DFT results

When Ce2Cl5F2 (space group Cmmm, No. 65) is calculated with r²SCAN+U, the 2p orbital population per F atom (occupied states) is 5.4 and the occupied F 2p band center relative to the valence band maximum is -4.80 eV.

When ZrTl (space group P4/mmm, No. 123) is calculated with DFT-r2SCAN, the maximum ρλ over the transport axes is 19.0 ×10⁻¹⁶ Ω m².

When Ba2Fe2O5 (dibarium ferrite) (space group Imma, No. 74) (at T = 300 K) is calculated with r²SCAN+U, the 50% quantile of the κL-weighted phonon frequency distribution is 54 cm⁻¹ and the 90% quantile of the κL-weighted phonon frequency distribution is 343 cm⁻¹.

When Ba3Lu2O6 (space group I4/mmm, No. 139) is calculated with DFT-r2SCAN, the theoretical minimum direct band gap is 2.88 eV.

We ran r²SCAN+rVV10 on Cs5AgBr4 (space group I4/mmm) and found that its 5p orbital population per Cs atom (occupied states) is 6.0, its occupied Cs 5p band center relative to the valence band maximum is -8.83 eV, its 4d orbital population per Ag atom (occupied states) is 10, its occupied Ag 4d band center relative to the valence band maximum is -3.13 eV, its 4p orbital population per Br atom (occupied states) is 5.8 and its occupied Br 4p band center relative to the valence band maximum is -2.82 eV.

We ran r²SCAN+SOC on SnV4Te8 (space group F-43m, No. 216) and found that its V orbital magnetic moment (spin quantization axis along [1 −1 1]) is -0.025 μB.

When C14 Laves phase NbFe2 (10-10) (top layer Nb2Fe, then 2 Fe) is calculated with DFT-r2SCAN, the work function Φ is 4.20 eV.

We ran DFT-r2SCAN on Mg5IrPt4 (space group P4/mmm) and found that its ε″ (interband, 0.5 eV) is 97, its ε″ (interband, 0.75 eV) is 49, its ε″ (interband, 1 eV) is 35, its ε″ (interband, 1.25 eV) is 27, its ε″ (interband, 1.5 eV) is 23 and its ε″ (interband, 2 eV) is 16.

We ran r²SCAN+U on CsCoF3 (space group C2/m) and found that its ΔHf is -2.65 eV/atom.

We ran r²SCAN with HSE06 band edges on holmium substituting for palladium in trigonal BaPdTeO<sub>6</sub> (space group P312) (assuming phase equilibrium with the bulk decomposition products) (remark: further charges may be stable) and found that its E_form (EF at midgap) is 1.58 eV.

When hole carriers in SrZn(OH)4·H2O (space group P-1, No. 2) is calculated with HSE06+SOC (remark: The holes are so heavy that they may hop rather than move in bands, which the calculation assumes), the maximum power factor per unit relaxation time (PF/τ) at room temperature is 14 ×10¹⁰ W/(m K² s), the maximum power factor per unit relaxation time (PF/τ) at 600 K is 17 ×10¹⁰ W/(m K² s) and the maximum power factor per unit relaxation time (PF/τ) at 900 K is 16 ×10¹⁰ W/(m K² s).

We ran DFT-r2SCAN on YTaN2 (space group Pnma, No. 62) and found that its D_calc is 9.86 g/cc, its energy above the convex hull of competing phases is 26 meV atom⁻¹, its energy of cohesion is 7.05 eV/atom and its electronic density of states at the Fermi level N(EF) is 0.10 per eV per atom.